Computed values

triclinic BaY<sub>2</sub>Si<sub>2</sub>O<sub>7</sub>F<sub>2</sub> (No. 2), Zr incorporated on the Y sublattice (Zr<sub>Y</sub>), Wyckoff site 2i, x = 0.17, y = 0.2, z = 0.62 / r²SCAN with HSE06 band edges / zero phonon line (hole capture at charge 0) 5.12 eV / relaxation energy (hole capture at charge 0) 1.23 eV / mean phonon energy (hole capture at charge 0) 73 meV / lower bound on the Huang Rhys factor (hole capture at charge 0) 16.7 / classical barrier to nonradiative capture (hole capture at charge 0) 3.10 eV / emission peak if radiative (hole capture at charge 0) 3.89 eV
orthorhombic strontium copper yttrium sulfide SrCuYS<sub>3</sub> (No. 63) / MACE-MPA-0 (machine-learned potential) / shear modulus (Hill average) 25.37 GPa / Young's modulus (Hill average) 65.88 GPa / Poisson's ratio (Hill average) 0.298 / longitudinal speed of sound in a polycrystal 4.558 km/s / transverse speed of sound in a polycrystal 2.444 km/s / elastic Debye temperature 290.4 K
tetragonal barium iridium germanide BaIrGe(100) (No. 129), 4.2 Å thin film / PBEsol (remark: doubtful) / work function 2.77 eV
CdI2-type titanium ditelluride / LDA / density of states within about 0.4 eV of the Fermi level 0.558 states/eV per atom
4H-SiC (P63mc), P on Si's site next to interstitial C / HSE06 (remark: shallow levels aren't counted) / highest stable charge 3 e / lowest stable charge -1 e
orthorhombic intermetallic PdAu<sub>2</sub>Ga<sub>3</sub> (No. 26) / r2SCAN / calculated band gap 0.00 eV
trigonal GaB<sub>2</sub>P<sub>3</sub> (No. 156) / LAK / energy of formation -0.25 eV per atom
Sr3CaSe4 (P4/mmm), electrons / r²SCAN with spin–orbit coupling / Seebeck coefficient at 300 K (doping 1e+18 per cm³) -493 μV/K / Seebeck coefficient at 300 K (doping 1e+19 per cm³) -297 μV/K / Seebeck coefficient at 300 K (doping 1e+20 per cm³) -122 μV/K / Seebeck coefficient at 300 K (doping 1e+21 per cm³) -29 μV/K
tetragonal tantalum niobium vanadium nitride Ta<sub>2</sub>NbVN<sub>4</sub> (No. 99) / r2SCAN (remark: not the ground state; doubtful) / energy of formation -1.10 eV per atom
PaVCo2H6 (R-3m) / r2SCAN / electrons per atom (filled shells, Co 3d) 7.8 / band centre from the Fermi level (filled shells, Co 3d) -2.34 eV / electrons per atom (filled shells, H 1s) 1.1 / band centre from the Fermi level (filled shells, H 1s) -6.29 eV
Y4Zr3O12 (P-1) / r2SCAN / calculated least direct gap 4.86 eV
orthorhombic barium manganese oxide Ba<sub>2</sub>Mn<sub>2</sub>O<sub>5</sub> (No. 55) / r²SCAN+U / calculated band gap 1.80 eV
tetragonal zinc silicon nitride (No. 122), absolute temperature 600 K / r2SCAN / lattice thermal conductivity within one 100 nm grain (a) 8.6 W/(m K) / lattice thermal conductivity within one 100 nm grain (b) 8.6 W/(m K) / lattice thermal conductivity within one 100 nm grain (c) 8.8 W/(m K)
monoclinic intermetallic La<sub>3</sub>Mg<sub>7</sub>Sn<sub>4</sub> (No. 12) / r2SCAN / elastic constant (C11) 111 GPa / elastic constant (C12) 27.0 GPa / elastic constant (C13) 19.8 GPa / elastic constant (C22) 102 GPa / elastic constant (C23) 40.3 GPa / elastic constant (C33) 77.5 GPa
cubic cobalt silver antimonide Co<sub>4</sub>AgSb<sub>12</sub> (No. 204) / r2SCAN / density 7.96 g/cm³ / energy above competing phases 71 meV/atom / cohesive energy 3.12 eV/atom / states at Fermi level 0.30 per eV per atom
monoclinic TlAuI<sub>2</sub>Cl<sub>2</sub> (No. 15) / r²SCAN+rVV10 / nearest neighbours (Au–Cl) 2.31 Å / nearest neighbours (Au–I) 2.66 Å / nearest neighbours (Tl–Cl) 3.30 Å
orthorhombic cerium nickel ruthenium boride CeNiRu<sub>2</sub>B<sub>2</sub> (No. 65) / r2SCAN / site moments (Ce) 0.42 μB / site moments (Ru) -0.04 μB
cubic K<sub>2</sub>NiPbN<sub>6</sub>O<sub>12</sub> (No. 202), neutral vacant O site (Va<sub>O</sub>), 44-atom supercell / PBEsol / net spin moment of the cell 4 μB / largest spin moment on one atom 1.353 μB
monoclinic BiKrF<sub>7</sub> (No. 14) / r²SCAN+rVV10 / electrons per atom (filled shells, F 2p) 5.5 / band centre from the valence band top (filled shells, F 2p) -1.26 eV
zircon-type scandium orthophosphate, small electron polaron / r2SCAN / trapping energy 0.70 eV / level below conduction band 1.55 eV / distortion energy 0.85 eV / hopping barrier 0.23 eV
cubic cerium magnesium germanide Ce<sub>6</sub>Mg<sub>23</sub>Ge (No. 225) / r2SCAN / electrons per atom (filled shells, Ge 4p) 3.0 / band centre from the Fermi level (filled shells, Ge 4p) -1.52 eV
trigonal intermetallic BaInSn (No. 156) / r2SCAN / volume 35.6 Å³ per atom
C4H8AsOPS2 (P-1) / r²SCAN+rVV10 shifted to the HSE06 gap / onset of direct absorption at 1 per μm 4.29 eV / calculated onset above band gap 0.12 eV / onset of direct absorption at 10 per μm 4.62 eV / direct absorption at 589 nm 0.00 per μm / efficiency of an ideal solar cell 0.5 μm thick by direct absorption 0.0 %
cubic sodium gallium lead antimonide NaGa<sub>4</sub>PbSb<sub>3</sub> (No. 215) / r²SCAN+rVV10 / net moment 0.00 μB per atom
K3NbTe4 (I-43m) / r²SCAN+rVV10 / mean Bader charge (K) 0.80 e / mean Bader charge (Nb) 1.38 e / mean Bader charge (Te) -0.95 e
La5B4N9 (Pbcm) / r2SCAN / vibrational free energy (50 K) 88 meV/atom / vibrational free energy (100 K) 87 meV/atom / vibrational free energy (200 K) 77 meV/atom / vibrational free energy (298 K) 61 meV/atom / vibrational free energy (600 K) -21 meV/atom / vibrational free energy (1000 K) -180 meV/atom
rhombohedral indium gold antimonide InAu<sub>2</sub>Sb (No. 166) / PBEsol / lowest optical phonon at the zone centre (negative if imaginary) 79.28 cm⁻¹
monoclinic yttrium scandium nitride Y<sub>5</sub>ScN<sub>6</sub> (No. 12), neutral vacant N site (Va<sub>N</sub>), Wyckoff 8j, x = 0.24, y = 0.34, z = 0.75, nitrogen-rich growth / r2SCAN / defect formation energy 2.83 eV
NbWS4 (Amm2) / HSE06+D3(BJ) (remark: doubtful) / elastic constant C33 87.52 GPa / elastic constant C44 28.28 GPa / Poisson's ratio (Hill average) 0.205
triclinic cesium tin selenide CsSnSe<sub>3</sub> (No. 2), electrons as charge carriers / HSE06 with spin–orbit coupling / Seebeck coefficient at 900 K (doping 1e+18 per cm³) -629 μV/K / Seebeck coefficient at 900 K (doping 1e+19 per cm³) -431 μV/K / Seebeck coefficient at 900 K (doping 1e+20 per cm³) -243 μV/K / Seebeck coefficient at 900 K (doping 1e+21 per cm³) -95 μV/K
Au/GaAs junction with both sides (001)-oriented / HSE06 (remark: an idealized interface; the same calculation in r2SCAN failed its lab check on Si and Ge) / electron barrier 0.84 eV / hole barrier 0.51 eV
monoclinic C<sub>8</sub>H<sub>16</sub>N<sub>4</sub>O<sub>2</sub> (No. 14) / r²SCAN+rVV10 / electron density of states mass 1.2 m_e / effective density of conduction states at 300 K 3.2e+19 per cm³ / distance to the next conduction band 0.54 eV / hole mass 6.9 m_e / hole density of states mass 5.8 m_e / effective density of valence states at 300 K 3.5e+20 per cm³